Computed values

formula & space group & case & method & remark & result \\
\hline
Li$_2$BiIO$_6$ & No. 225 & - & DFT (LDA) & - & CBM effective mass 0.23 m_e \\
Y2IrSi & C2 & - & DFT (LDA) & - & average DOS within approximately ±0.4 eV of the Fermi level 0.738 states/eV per atom \\
Ga7N2P2Sb3 & R3m & - & DFT-PBEsol & - & average DOS within approximately ±0.4 eV of the Fermi level 0.139 states/eV per atom \\
MnP$_4$O$_{11}$ & No. 14 & - & r2SCAN+U & - & 11 component of the elastic stiffness tensor in Voigt notation 45.8 GPa; 12 component of the elastic stiffness tensor in Voigt notation 15.4 GPa; 13 component of the elastic stiffness tensor in Voigt notation 27.8 GPa; 22 component of the elastic stiffness tensor in Voigt notation 80.8 GPa; 23 component of the elastic stiffness tensor in Voigt notation 25.4 GPa; 33 component of the elastic stiffness tensor in Voigt notation 97.6 GPa \\
Na$_2$YTiS$_4$ & No. 10 & - & DFT (r2SCAN) & - & total magnetic moment per atom 0.12 μ_B/atom \\
TiSnS2 & P3m1 & - & r2SCAN+rVV10 & - & L* value 76; colour parameter a* 0.00; colour coordinate b* 9; CIELAB chroma 9 \\
Na2BaCeSe4 & P2/m & - & r2SCAN+rVV10 & - & Ba 5p orbital occupancy per atom 6.0; occupied Ba 5p band center relative to the valence band maximum -11.80 eV; Ce 5d orbital occupancy per atom 2.1; Ce 4f orbital occupancy per atom 1.0; occupied Ce 4f band center relative to the valence band maximum -0.72 eV; Se 4p orbital occupancy per atom 4.9 \\
Li3HoSb2 & P-3m1 & Li on Ho's site, in the growth that favours it most & r2SCAN with HSE06 band edges & further charges may be stable & formation energy (charge 0, Fermi level at VBM) 0.24 eV; formation energy (charge -1, Fermi level at VBM) 0.24 eV; formation energy (charge -2, Fermi level at VBM) 0.26 eV \\
HgCo(SCN)4 & I-4 & - & r2SCAN shifted to the HSE06 gap & - & lowest photon energy with direct absorption coefficient α$_{dir}$ ≥ 1 μm⁻¹ 3.52 eV; computed offset of the absorption onset above the band gap 0.19 eV; lowest photon energy with direct absorption coefficient α$_{dir}$ ≥ 10 μm⁻¹ 3.55 eV; coefficient of direct absorption for 589 nm light 0.00 per μm; limiting efficiency of a 0.5-micrometre-thick solar cell based on the direct absorption spectrum 1.1 % \\
SRO & No. 11 & - & DFT (r2SCAN) & - & b-axis hole mass m$_h$,b 0.89 m_e; a-axis hole effective mass 4.9 m_e \\
NaHSO4·H2O & Cc & (010) surface, ending in HO over H & DFT (r2SCAN) & - & surface energy per unit area 0.21 J/m^2 \\
Ag$_2$NiTi$_2$S$_6$ & No. 162 & - & DFT (r2SCAN) & - & T$_N$ 44 K; T$_{MF}$ 55 K; θ$_{CW}$ 21 K; magnon bandwidth 19 meV; spin-wave velocity v$_{sw}$ (maximum) 5.1 km/s \\